Simulation summary

Task: estimate the r²SCAN result for Nb4CSb2P [P-3m1].
Answer: volume of the conventional unit cell (Z = 1) 139.6 Å³